Within r²SCAN+rVV10, amorphous hafnium lanthanum oxide (La/(Hf+La) = 0.18) (remark: a learned potential made the glass; this method failed its lab check; its conductivities tend to be low) is found to have an Allen-Feldman thermal conductivity at room temperature of 0.798 W/m·K and a thermal diffusivity at room temperature of 0.325 mm²/s.
Within r²SCAN+rVV10, a-Sb–Te (45 at.% Sb and 55 at.% Te) (remark: a learned potential made the glass; this method failed its lab check; its conductivities tend to be low) is found to have an Allen-Feldman thermal conductivity at room temperature of 0.162 W/m·K and a thermal diffusivity at room temperature of 0.141 mm²/s.
amorphous titanium strontium oxide (Sr/(Ti+Sr) = 0.12) was studied in r²SCAN+rVV10 (remark: a learned potential made the glass; this method failed its lab check; its conductivities tend to be low), where its Allen-Feldman thermal conductivity at room temperature equals 1.11 W/m·K and its thermal diffusivity at room temperature equals 0.429 mm²/s.
Within r²SCAN+rVV10, a-ZnInSnWOx (Zn:In:Sn:W = 41:28:24:7) (remark: a learned potential made the glass; this method failed its lab check; its conductivities tend to be low) is found to have an Allen-Feldman thermal conductivity at room temperature of 0.717 W/m·K and a thermal diffusivity at room temperature of 0.285 mm²/s.
amorphous Zn64In22Zr14 oxide was studied in r²SCAN+rVV10 (remark: a learned potential made the glass; this method failed its lab check; its conductivities tend to be low), where its Allen-Feldman thermal conductivity at room temperature equals 0.850 W/m·K and its thermal diffusivity at room temperature equals 0.318 mm²/s.
Within r²SCAN+rVV10, a-HfSiMgOx (Hf:Si:Mg = 74:18:8) (remark: a learned potential made the glass; this method failed its lab check; its conductivities tend to be low) is found to have an Allen-Feldman thermal conductivity at room temperature of 0.736 W/m·K and a thermal diffusivity at room temperature of 0.307 mm²/s.
a-ZnGaOx (Zn:Ga = 60:40) was studied in r²SCAN+rVV10 (remark: a learned potential made the glass; this method failed its lab check; its conductivities tend to be low), where its Allen-Feldman thermal conductivity at room temperature equals 0.774 W/m·K and its thermal diffusivity at room temperature equals 0.295 mm²/s.
Within r²SCAN+rVV10, a-Si-Ca-O-N (cation ratio Si:Ca = 92:8, N/(N+O) = 0.28) (remark: a learned potential made the glass; this method failed its lab check; its conductivities tend to be low) is found to have an Allen-Feldman thermal conductivity at room temperature of 0.955 W/m·K and a thermal diffusivity at room temperature of 0.536 mm²/s.
Within r²SCAN+rVV10, amorphous Zn52Ga38Si10 oxide (remark: a learned potential made the glass; this method failed its lab check; its conductivities tend to be low) is found to have an Allen-Feldman thermal conductivity at room temperature of 0.748 W/m·K and a thermal diffusivity at room temperature of 0.290 mm²/s.
Within r²SCAN+rVV10, amorphous Si42Al23Zr23Sr12 oxynitride with 44% N (remark: a learned potential made the glass; this method failed its lab check; its conductivities tend to be low) is found to have an Allen-Feldman thermal conductivity at room temperature of 0.853 W/m·K and a thermal diffusivity at room temperature of 0.406 mm²/s.
Within r²SCAN+rVV10, a-Al-Si-Y-O-N (cation ratio Al:Si:Y = 36:34:30, N/(N+O) = 0.11) (remark: a learned potential made the glass; this method failed its lab check; its conductivities tend to be low) is found to have an Allen-Feldman thermal conductivity at room temperature of 0.862 W/m·K and a thermal diffusivity at room temperature of 0.402 mm²/s.
a-Ge–Sb–Se–S (10 at.% Ge, 25 at.% Sb, 55 at.% Se and 10 at.% S) was studied in r²SCAN+rVV10 (remark: a learned potential made the glass; this method failed its lab check; its conductivities tend to be low), where its Allen-Feldman thermal conductivity at room temperature equals 0.153 W/m·K and its thermal diffusivity at room temperature equals 0.116 mm²/s.
a-(In0.79Ga0.21)2O3 was studied in r²SCAN+rVV10 (remark: a learned potential made the glass; this method failed its lab check; its conductivities tend to be low), where its Allen-Feldman thermal conductivity at room temperature equals 0.809 W/m·K and its thermal diffusivity at room temperature equals 0.319 mm²/s.
amorphous Sb26S37Se37 was studied in r²SCAN+rVV10 (remark: a learned potential made the glass; this method failed its lab check; its conductivities tend to be low), where its Allen-Feldman thermal conductivity at room temperature equals 0.152 W/m·K and its thermal diffusivity at room temperature equals 0.112 mm²/s.
amorphous Ge27Te73 was studied in r²SCAN+rVV10 (remark: a learned potential made the glass; this method failed its lab check; its conductivities tend to be low), where its Allen-Feldman thermal conductivity at room temperature equals 0.127 W/m·K and its thermal diffusivity at room temperature equals 0.111 mm²/s.
Within r²SCAN+rVV10, a-HfGaZrOx (Hf:Ga:Zr = 67:27:6) (remark: a learned potential made the glass; this method failed its lab check; its conductivities tend to be low) is found to have an Allen-Feldman thermal conductivity at room temperature of 0.832 W/m·K and a thermal diffusivity at room temperature of 0.327 mm²/s.
Within r²SCAN+rVV10, amorphous silicon strontium oxide (Sr/(Si+Sr) = 0.11) (remark: a learned potential made the glass; this method failed its lab check; its conductivities tend to be low) is found to have an Allen-Feldman thermal conductivity at room temperature of 0.841 W/m·K and a thermal diffusivity at room temperature of 0.499 mm²/s.
amorphous Sb34Ge12Se54 was studied in r²SCAN+rVV10 (remark: a learned potential made the glass; this method failed its lab check; its conductivities tend to be low), where its Allen-Feldman thermal conductivity at room temperature equals 0.156 W/m·K and its thermal diffusivity at room temperature equals 0.118 mm²/s.
Within r²SCAN+rVV10, a-AlCaSiOx (Al:Ca:Si = 52:35:13) (remark: a learned potential made the glass; this method failed its lab check; its conductivities tend to be low) is found to have an Allen-Feldman thermal conductivity at room temperature of 1.05 W/m·K and a thermal diffusivity at room temperature of 0.478 mm²/s.
a-Hf-O-N (N/(N+O) = 0.35) was studied in r²SCAN+rVV10 (remark: a learned potential made the glass; this method failed its lab check; its conductivities tend to be low), where its Allen-Feldman thermal conductivity at room temperature equals 0.827 W/m·K and its thermal diffusivity at room temperature equals 0.331 mm²/s.
a-Si0.581N0.419:H (26 at.% H, mass density 1.986 g cm⁻³) was studied in r²SCAN+rVV10 (remark: a learned potential made the glass; this method failed its lab check; its conductivities tend to be low), where its Allen-Feldman thermal conductivity at room temperature equals 0.604 W/m·K and its thermal diffusivity at room temperature equals 0.371 mm²/s.
a-Ge–Te–Se (30 at.% Ge, 22 at.% Te and 48 at.% Se) was studied in r²SCAN+rVV10 (remark: a learned potential made the glass; this method failed its lab check; its conductivities tend to be low), where its Allen-Feldman thermal conductivity at room temperature equals 0.132 W/m·K and its thermal diffusivity at room temperature equals 0.106 mm²/s.
a-TaGeOx (Ta:Ge = 67:33) was studied in r²SCAN+rVV10 (remark: a learned potential made the glass; this method failed its lab check; its conductivities tend to be low), where its Allen-Feldman thermal conductivity at room temperature equals 0.619 W/m·K and its thermal diffusivity at room temperature equals 0.294 mm²/s.
Within r²SCAN+rVV10, a-AsTeSe (atomic ratio As:Te:Se = 30:20:50) (remark: a learned potential made the glass; this method failed its lab check; its conductivities tend to be low) is found to have an Allen-Feldman thermal conductivity at room temperature of 0.145 W/m·K and a thermal diffusivity at room temperature of 0.112 mm²/s.
amorphous Ge49Se51 was studied in r²SCAN+rVV10 (remark: a learned potential made the glass; this method failed its lab check; its conductivities tend to be low), where its Allen-Feldman thermal conductivity at room temperature equals 0.201 W/m·K and its thermal diffusivity at room temperature equals 0.135 mm²/s.
Within r²SCAN+rVV10, a-Sn–Sb–Te (10 at.% Sn, 14 at.% Sb and 76 at.% Te) (remark: a learned potential made the glass; this method failed its lab check; its conductivities tend to be low) is found to have an Allen-Feldman thermal conductivity at room temperature of 0.159 W/m·K and a thermal diffusivity at room temperature of 0.138 mm²/s.
Within r²SCAN+rVV10, a-CaAlSiOx (Ca:Al:Si = 40:38:22) (remark: a learned potential made the glass; this method failed its lab check; its conductivities tend to be low) is found to have an Allen-Feldman thermal conductivity at room temperature of 0.952 W/m·K and a thermal diffusivity at room temperature of 0.443 mm²/s.
Within r²SCAN+rVV10, a-NbTiTaOx (Nb:Ti:Ta = 35:35:30) (remark: a learned potential made the glass; this method failed its lab check; its conductivities tend to be low) is found to have an Allen-Feldman thermal conductivity at room temperature of 0.829 W/m·K and a thermal diffusivity at room temperature of 0.363 mm²/s.
a-HfAlZrOx (Hf:Al:Zr = 59:36:5) was studied in r²SCAN+rVV10 (remark: a learned potential made the glass; this method failed its lab check; its conductivities tend to be low), where its Allen-Feldman thermal conductivity at room temperature equals 0.862 W/m·K and its thermal diffusivity at room temperature equals 0.339 mm²/s.
a-Si0.415N0.585:H (25.8 at.% H, mass density 2.3 g cm⁻³) was studied in r²SCAN+rVV10 (remark: a learned potential made the glass; this method failed its lab check; its conductivities tend to be low), where its Allen-Feldman thermal conductivity at room temperature equals 0.945 W/m·K and its thermal diffusivity at room temperature equals 0.496 mm²/s.
Within r²SCAN+rVV10, a-Sb–Se (21 at.% Sb and 79 at.% Se) (remark: this method failed its lab check; its conductivities tend to be low) is found to have an Allen-Feldman thermal conductivity at room temperature of 0.144 W/m·K and a thermal diffusivity at room temperature of 0.110 mm²/s.